Within BLYP, CdCl2-type I2Ni (remark: it relaxed far from the starting structure) is found to have a clamped-ion dielectric permittivity ε(∞) of 4.33.
amorphous Ni46Co38B16 was studied in r2SCAN meta-GGA (remark: a learned potential made the glass), where its cv (harmonic, 500 K) equals 0.463 J/g·K and its cv (harmonic, 600 K) equals 0.470 J/g·K.
Ba2Pd6Sb (space group C2/m) was studied in r2SCAN meta-GGA, where its volume-normalized absorption cross section of a small nanosphere in water (400–700 nm) equals 20 μm²/μm³ and its volume-normalized absorption cross section of a small nanosphere in water (700–1350 nm) equals 7.6 μm²/μm³.
Within r2SCAN+U, CuGe4O12Y2 (space group P-1, #2) is found to have a m(Cu) of 0.74 Bohr magnetons.
Cr6GaAs (space group R-3) was studied in r2SCAN meta-GGA, where its shear elastic modulus equals 57.0 GPa, its Young's modulus equals 141 GPa, its Poisson's ratio ν equals 0.23, its ρ_calc equals 6.52 g/cm³, its bulk modulus of elasticity equals 88.4 GPa and its universal anisotropy factor AU equals 0.35.
In2Se3S2 (space group Cm) was studied in RS-DDH, where its calculated band-gap energy equals 2.3 eV.
Within r2SCAN meta-GGA, Rb2PdF6 (space group P63mc) (at 300 K) is found to have a third- to second-order force ratio F3/F2 in percent at classical thermal displacements of 20, a percent of heat-carrying phonon scattering due to four-phonon processes of 24 and a percent of lattice heat conduction due to interband phonon tunneling of 24.
BrCsHg (space group Fmmm, #69) was studied in r2SCAN+rVV10, where its formation energy relative to the convex hull equals 155 meV atom⁻¹, its E_coh per atom equals 2.22 eV/atom, its ρ_calc equals 5.42 g/cm³ and its ΔHf (incl. SOC) equals -1.192 eV/atom.